DFT results

1. C14H15NO3S (space group P21, monoclinic): r2SCAN+rVV10 shifted to the HSE06 gap E_onset (direct absorption, α = 1/μm) 4.05 eV, computed offset of the absorption onset above the band gap 0.10 eV, E_onset (direct absorption, α = 10/μm) 4.17 eV, direct contribution to the absorption coefficient at 589 nm 0.00 per μm, ideal solar cell efficiency for a 0.5 μm thick absorber with direct absorption only 0.0 %
2. MoKSbO5 (space group P21/c, monoclinic): r2SCAN meta-GGA 5p orbital population per Sb atom (occupied states) 1.5, barycentre of the filled part of the Sb 5p band referenced to the valence band edge Ev -3.19 eV, 2p orbital population per O atom (occupied states) 4.9, barycentre of the filled part of the O 2p band referenced to the valence band edge Ev -2.47 eV
3. strontianite (SrCO3) (space group Pnma), at 300 K: r2SCAN meta-GGA cubic-to-harmonic force ratio in percent at classical thermal displacements 13
4. copper metavanadate (space group P-1, triclinic): r2SCAN meta-GGA principal component of the electric field gradient at the copper site -11.6 ×10²¹ V/m², copper electric field gradient (EFG) asymmetry parameter 0.15, Cu NQCC (absolute value) 61.5 MHz, highest NQR transition frequency for Cu 30.9 MHz, principal component of the electric field gradient at the vanadium site -2.07 ×10²¹ V/m², vanadium electric field gradient (EFG) asymmetry parameter 0.60
5. Mo3WN2 (space group P-4m2, tetragonal), neutral vacant Mo site (site 3 of 3), simulation box of 24 atoms: r2SCAN+SOC DOS near EF (about ±0.4 eV) 0.528 states/eV per atom
6. CdBaO2 (space group P4/mmm, tetragonal): r2SCAN meta-GGA theoretical density 6.65 g/cm³, energy above the convex hull of competing phases 131 meV per atom, cohesive energy Ec 4.12 eV/atom, electronic density of states at the Fermi level N(EF) 0.09 per eV per atom
7. ZnNi2FeN (space group P4/mmm, tetragonal): r2SCAN meta-GGA mean atoms-in-molecules (AIM) basin volume for Fe 10.5 Å^3, mean atoms-in-molecules (AIM) basin volume for Ni 10.9 Å^3, mean atoms-in-molecules (AIM) basin volume for Zn 12.7 Å^3, mean atoms-in-molecules (AIM) basin volume for N 7.9 Å^3
8. Ge2ON2 (space group Cmc21, orthorhombic), conduction-band electrons: r2SCAN with spin–orbit coupling Seebeck coefficient at 600 K and a carrier concentration of 1e+18 cm⁻³ -439 uV/K, Seebeck coefficient at 600 K and a carrier concentration of 1e+19 cm⁻³ -246 uV/K, Seebeck coefficient at 600 K and a carrier concentration of 1e+20 cm⁻³ -89 uV/K